Computed values

Bi2Al4O9 (010) [Pbam]/ScPdSb (110) [F-43m]
functional: r2SCAN+rVV10
work of interfacial separation: 0.72 J/m^2
shortest nearest-neighbor distance across the interface: 1.87 Å
interface dipole Δ: -0.09 eV